Simulation summary

Calculations on Fe3Ge (Pm-3m) with the RPA on formation and cohesion (on r²SCAN's orbitals) yield a RPA cohesive energy of 4.17 eV atom⁻¹ and a formation energy in the random phase approximation of -0.039 eV atom⁻¹.